Computed values

Q: What does LDA give for BiAgOSe (space group P4/nmm)?
A: The unit-cell volume (Z = 2) is 144.2 Å³.

Q: What does PBEsol give for Na3Cs3H4F2 (space group Amm2)?
A: The volume of the unit cell is 534.9 Å³ and the number of formula units Z is 2.

Task: estimate the MACE-MPA-0 (machine-learned potential) result for the Ti-W-Al compound Ti4W3Al (space group Pmmm).
Answer: unit cell volume 127.9 Å³, number of atoms in the cell 8 and volume per atom 15.99 Å³

Task: estimate the HSE06+D3(BJ) result for C5H7N11O6 (space group P-1) (remark: doubtful: the cell isn't fully relaxed).
Answer: conventional cell volume (Z = 2) 587.4 Å³

Task: estimate the r2SCAN+rVV10 result for AsTe (space group P-1).
Answer: unit cell volume 124.8 Å³, number of formula units Z 2 and volume per atom 31.21 Å³

Task: estimate the rev-vdW-DF2 result for zinc tin oxide (ZnSnO2) (space group P4/nmm) (remark: doubtful).
Answer: unit cell volume (Z = 2) 120.9 Å³

Q: What does r2SCAN give for the Ba-Ni-Ga compound BaNiGa2 (space group Cmcm)?
A: The unit-cell volume is 350.7 Å³, the number of formula units Z is 4 and the volume per atom is 21.92 Å³.

Q: What does r2SCAN give for the Zr-Pd-Sn compound Zr8Pd9Sn7 (space group F-43m)?
A: The volume of the conventional unit cell (96 atoms) is 2044 Å³.

Task: estimate the HSE06 result for the Co-Ni-Al compound Co2Ni3Al5 (space group C2/m).
Answer: unit cell volume 230.3 Å³ and number of formula units Z 2

Task: estimate the PBEsol result for the Ti-Ta-Al compound TiTa2Al9 (space group Fmmm).
Answer: unit cell volume (Z = 4) 747.8 Å³

Q: What does r2SCANh give for lithium copper selenide (Li5CuSe3) (space group I-4m2)?
A: The unit cell volume (Z = 2) is 310.3 Å³ and the volume per atom is 17.24 Å³.

Task: estimate the r2SCAN result for HgZnC4N4Se3S (space group P1).
Answer: cell volume V 306.6 Å³ and number of formula units Z 1

Q: What does PBEsol give for L12 Fe3Pt (space group Pm-3m)?
A: The unit-cell volume is 49.62 Å³ and the number of atoms in the cell is 4.

Task: estimate the PBE result for potassium niobium oxide (KNbO3) (space group P4mm).
Answer: unit cell volume 67.22 Å³ and number of atoms in the cell 5

Task: estimate the PET-OMat-S (machine-learned potential) result for the Al-Hf-Zn compound AlHfZn (space group I4mm).
Answer: conventional cell volume (6 atoms) 104.2 Å³

Task: estimate the PET-MAD-S 1.6 (machine-learned potential) result for K2Zn2ScInCl12 (space group C2).
Answer: volume of the unit cell (36 atoms) 1002 Å³ and volume per atom 27.83 Å³

Task: estimate the r2SCAN+D3(BJ) result for InGa5TeS5 (space group Cm).
Answer: unit cell volume (Z = 2) 575.4 Å³

Task: estimate the PBEsol result for AgAl4 (space group I4/mmm).
Answer: cell volume V (10 atoms) 162.0 Å³ and volume per atom 16.20 Å³

Q: What does PET-OMat-S (machine-learned potential) give for Al3In5P4Sb4 (space group R3m)?
A: The cell volume V (hexagonal axes) is 1388 Å³, the number of formula units Z is 3 and the volume per atom is 28.92 Å³.

Q: What does PET-OMat-S (machine-learned potential) give for nickel titanium oxide (NiTiO3) (space group Pnma)?
A: The unit cell volume is 201.6 Å³ and the number of atoms in the cell is 20.

Task: estimate the PBEsol result for Cd2Mg4S5Se (space group P3m1).
Answer: unit cell volume 286.1 Å³ and number of formula units Z 1

Task: estimate the PBEsol result for yttrium nickel germanide (YNi2Ge2) (space group P4/nmm).
Answer: volume of the unit cell 154.8 Å³, number of atoms in the cell 10 and volume per atom 15.48 Å³

Task: estimate the LDA result for BaB2F8 (space group P-3m1).
Answer: cell volume V 136.0 Å³ and number of atoms in the cell 11

Q: What does r2SCAN give for Fe2P-type Pt2Ge?
A: The cell volume V (Z = 3) is 139.3 Å³ and the volume per atom is 15.48 Å³.

Q: What does PBEsol give for chromium tantalum carbide (CrTaC2) (space group P4/mmm)?
A: The unit cell volume is 39.96 Å³ and the number of atoms in the cell is 4.

Q: What does PBEsol+D3(BJ) give for CaCdSe2 (space group R-3m)?
A: The unit cell volume (hexagonal axes, Z = 3) is 274.7 Å³.

Task: estimate the r2SCAN+rVV10 result for SnHgCu2Se3S (space group Cm).
Answer: unit cell volume (Z = 2) 374.9 Å³

Q: What does HSE06+D3 give for MgBeSn2P4 (space group I-4)?
A: The unit cell volume is 341.0 Å³ and the number of formula units Z is 2.

Task: estimate the r2SCAN result for beryllium aluminum oxide (Be2Al6O11) (space group P-1).
Answer: cell volume V (19 atoms) 157.5 Å³

Q: What does LDA give for tantalum aluminum carbide (Ta4AlC3) (space group P6_3/mmc)?
A: The cell volume is 197.9 Å³ and the number of atoms in the cell is 16.

Task: estimate the r2SCAN result for LiClO4 (space group Pnma).
Answer: volume of the conventional unit cell 283.0 Å³ and number of atoms in the cell 24

Q: What does r2SCAN+SOC give for AlZnSbSe (space group R3m)?
A: The volume of the unit cell (hexagonal axes) is 314.8 Å³, the number of atoms in the cell is 12 and the volume per atom is 26.23 Å³.